{"formula": "ThCr2Si2-type BaPd₂As₂", "xc": "GGA-PBE", "unit cell volume [Å³]": 217.0, "number of atoms in the cell": 10}
{"formula": "Ga₂Al₂TeS₃Se₂", "sg": "P1, #1", "xc": "r²SCAN", "unit cell volume [Å³]": 250.8, "number of atoms in the cell": 10}
{"formula": "GdRh2Si", "sg": "R-3m", "xc": "r²SCAN", "unit cell volume (hexagonal axes) [Å³]": 600.5, "number of atoms in the cell": 36}
{"formula": "Ge3SiO8", "sg": "P2/m", "xc": "GGA-PBE", "cell volume [Å³]": 111.7, "number of formula units Z": 1}
{"formula": "K₂Ca₂AsSb", "sg": "P4mm, #99", "xc": "GGA-PBEsol", "conventional cell volume [Å³]": 211.0, "number of formula units Z": 1}
{"formula": "Zr₂TiNb", "sg": "Fm3̄m, #225", "xc": "r²SCAN", "unit cell volume [Å³]": 333.8, "number of formula units Z": 4}
{"formula": "BiSeI", "sg": "P2₁/m, #11", "xc": "SevenNet-l3i5+D3(BJ) (machine-learned potential)", "unit cell volume (6 atoms) [Å³]": 208.4}
{"formula": "Lu₂Sc₂Si₂C", "sg": "I4/mmm, #139", "xc": "r²SCAN", "cell volume V [Å³]": 275.5, "number of atoms in the cell": 14, "volume per atom [Å³]": 19.68}
{"formula": "BeCd2Se3", "sg": "P3m1", "xc": "r2SCAN+D3(BJ)-ATM", "unit cell volume [Å³]": 293.7, "number of atoms in the cell": 12}
{"formula": "V3Au2", "sg": "I4/mmm", "xc": "GGA-PBEsol", "conventional cell volume (Z = 2) [Å³]": 145.2, "volume per atom [Å³]": 14.52}
{"formula": "LiO", "sg": "P6̄m2, #187", "xc": "LDA", "unit-cell volume (4 atoms) [Å³]": 31.79}
{"formula": "SrTeF6", "sg": "C2/m", "xc": "HSE", "conventional cell volume [Å³]": 363.2, "number of atoms in the cell": 16}
{"formula": "Cd₃SSeTe", "sg": "P3m1, #156", "xc": "GGA-PBEsol", "unit cell volume (Z = 1) [Å³]": 174.0}
{"formula": "GaN", "sg": "P6̄m2, #187", "xc": "PET-OMAD-S (machine-learned potential)", "volume of the unit cell (2 atoms) [Å³]": 19.88}
{"formula": "Ga7AlN8", "sg": "Cm", "xc": "GGA-PBEsol", "conventional cell volume [Å³]": 360.3, "number of formula units Z": 2}
{"formula": "As4SeS3Cl4", "sg": "Cm", "xc": "SevenNet-0+D3(BJ) (machine-learned potential)", "remark": "doubtful: it relaxed to a cell whose proportions differ from the given one's by over 8%", "cell volume V (Z = 2) [Å³]": 567.7}
{"formula": "HfNbC2", "sg": "P4/mmm", "xc": "MACE-MPA-0 (machine-learned potential)", "cell volume V [Å³]": 47.91, "number of atoms in the cell": 4}
{"formula": "Sr4OSe3", "sg": "Pmmm", "xc": "r2SCAN+D3(BJ)", "unit cell volume [Å³]": 216.8, "number of formula units Z": 1}
{"formula": "NaSbTeSe", "sg": "P2/m, #10", "xc": "r²SCAN", "conventional cell volume (8 atoms) [Å³]": 231.7}
{"formula": "VCo₂Zn", "sg": "I4/mmm, #139", "xc": "GGA-PBEsol", "unit cell volume (Z = 2) [Å³]": 89.84}
{"formula": "Fe₂Co₃Au₃", "sg": "Pmmm, #47", "xc": "MACE-MPA-0 (machine-learned potential)", "unit-cell volume [Å³]": 112.2, "number of formula units Z": 1}
{"formula": "YSc₂AlN₄", "sg": "C2, #5", "xc": "PET-OMat-S (machine-learned potential)", "unit cell volume [Å³]": 374.1, "number of atoms in the cell": 32, "volume per atom [Å³]": 11.69}
{"formula": "Ni₂HfGe₂", "sg": "I4/mmm, #139", "xc": "GGA-PBEsol", "cell volume [Å³]": 142.8, "number of atoms in the cell": 10}
{"formula": "CoGaGe", "sg": "F4̄3m, #216", "xc": "SCAN", "unit-cell volume [Å³]": 172.3, "number of formula units Z": 4, "volume per atom [Å³]": 14.36}
{"formula": "In7P2As4Sb", "sg": "R3m", "xc": "GGA-PBEsol", "cell volume V (hexagonal axes, 42 atoms) [Å³]": 1186}
{"formula": "Zr2CoPd3Ge3", "sg": "Amm2", "xc": "PET-OMat-S (machine-learned potential)", "cell volume [Å³]": 295.9, "number of atoms in the cell": 18}
{"formula": "ZnAl2O4 spinel", "sg": "Fd-3m", "xc": "PBEsol, at 300 K with vibrations, on the crystal relaxed again in that", "cell volume V (Z = 8) [Å³]": 535.9}
{"formula": "InGaO3", "sg": "P63/mmc", "xc": "MACE-MPA-0 (machine-learned potential)", "volume of the unit cell [Å³]": 120.1, "number of atoms in the cell": 10}
{"formula": "SnPtSe₄", "sg": "P3̄m1, #164", "xc": "PBE+D3(BJ)", "unit cell volume (Z = 1) [Å³]": 135.3}
{"formula": "PdPt₃Ag₂Ga₂", "sg": "I4mm, #107", "xc": "SevenNet-l3i5 (machine-learned potential)", "unit cell volume (Z = 2) [Å³]": 253.5}
{"formula": "L12 Fe₃Ni", "sg": "Pm3̄m, #221", "xc": "EAM (force field)", "volume of the conventional unit cell [Å³]": 42.22, "number of atoms in the cell": 4}
{"formula": "Ni3Ge2", "sg": "Pmma", "xc": "GGA-PBEsol", "unit cell volume [Å³]": 124.0, "number of formula units Z": 2, "volume per atom [Å³]": 12.40}